Calculated properties

TiFeRhSi (F-43m) was studied in r2SCAN, where its enthalpy of formation equals -0.71 eV/atom.
Within r²SCAN+U, BiCoTeO$_6$ (P$\bar{3}$1c) is found to have an enthalpy of formation of -1.31 eV/atom.
natisite-type Na$_2$TiGeO$_5$ was studied in r2SCAN, where its enthalpy of formation equals -2.44 eV/atom.
TaSb$_2$N$_3$ (P4/mmm) was studied in MS1, where its enthalpy of formation equals 0.71 eV/atom.
intermetallic SrInZn$_2$Ga (Imm2) was studied in SOGGA11, where its enthalpy of formation equals -0.37 eV/atom.
Within r2SCAN, the iridium germanide Ir$_2$Ge$_5$ (C2/c) is found to have an enthalpy of formation of -0.15 eV/atom.
Sr5AuZn2 (I4/mcm) was studied in r2SCAN, where its enthalpy of formation equals -0.30 eV/atom.
Within optB88-vdW, CaZnP (C2/m) (remark: doubtful: it includes the strain energy of another functional's geometry) is found to have an enthalpy of formation of -0.86 eV/atom.
intermetallic CaMg$_2$In$_8$ (C2/m) was studied in r2SCAN, where its enthalpy of formation equals -0.18 eV/atom.
Within r²SCAN+rVV10, the barium plutonium telluride Ba$_3$PuTe$_4$ (Cmmm) is found to have an enthalpy of formation of -1.90 eV/atom.
Within r²SCAN+rVV10, the indium tin oxide In$_2$SnO$_2$ (I4/mmm) is found to have an enthalpy of formation of -1.23 eV/atom.
Within r2SCAN, the potassium silver mercury fluoride KAg$_2$Hg$_2$F$_7$ (Imm2) is found to have an enthalpy of formation of -1.64 eV/atom.
Within r²SCAN+rVV10, AlGe5Bi2 (P63/mmc) is found to have an enthalpy of formation of 0.24 eV/atom.
Zn$_3$B$_7$O$_{13}$F boracite was studied in r2SCAN, where its enthalpy of formation equals -2.42 eV/atom.
Within r2SCAN, IrCuGa3 (C2/m) is found to have an enthalpy of formation of -0.30 eV/atom.
Li$_2$BaSiS$_4$ (I$\bar{4}$2m) was studied in PBEsol, where its enthalpy of formation equals -1.44 eV/atom.
Within WC, intermetallic CdRuPdIn (F$\bar{4}$3m) is found to have an enthalpy of formation of -0.11 eV/atom.
Ir4AgGa3 (P4/mmm) was studied in SCAN+rVV10 (remark: doubtful: it includes the strain energy of another functional's geometry), where its enthalpy of formation equals -0.12 eV/atom.
K8At5Br3 (R-3m) was studied in r²SCAN+rVV10, where its enthalpy of formation equals -1.66 eV/atom.
Within r2SCAN, Tl2AgZnF6 (I4/mmm) is found to have an enthalpy of formation of -1.97 eV/atom.
Zr2TiNi3PdAs4 (Pm) was studied in r2SCAN, where its enthalpy of formation equals -0.81 eV/atom.
Within r²SCAN+rVV10, C$_6$H$_6$N$_4$ (P2$_1$/c) is found to have an enthalpy of formation of -0.04 eV/atom.
Within PET-OMat-S (machine-learned potential), the silver iron germanide Ag$_2$Fe$_3$Ge (R$\bar{3}$m) (remark: not the ground state) is found to have an enthalpy of formation of 0.19 eV/atom.
Within r2SCAN, intermetallic Mg$_5$Al (P1) is found to have an enthalpy of formation of 0.02 eV/atom.
Sr2LaMg (P4mm) was studied in r2SCAN, where its enthalpy of formation equals 0.00 eV/atom.
Y4HfZrN6 (C2/m) was studied in PBEsol, where its enthalpy of formation equals -1.90 eV/atom.
A substitutionally disordered alloy of Ga$_{0.933}$Mo$_{0.067}$As (F$\bar{4}$3m) was studied in r2SCAN, where its enthalpy of formation equals -0.36 eV/atom.
the lanthanum copper rhodium oxide La$_2$CuRhO$_6$ (P2$_1$/m) was studied in r2SCAN, where its enthalpy of formation equals -2.33 eV/atom.
Within r2SCAN, intermetallic LaZnAl (P6$_3$mc) is found to have an enthalpy of formation of -0.46 eV/atom.
Within r2SCAN, Ti$_8$C$_3$ON$_3$ (R$\bar{3}$m) is found to have an enthalpy of formation of -1.57 eV/atom.
the zinc cobalt oxide ZnCo$_2$O$_4$ (Fd$\bar{3}$m) was studied in B3LYP, where its enthalpy of formation equals -1.59 eV/atom.
the scandium chloride ScCl (R$\bar{3}$m) was studied in r2SCAN, where its enthalpy of formation equals -1.68 eV/atom.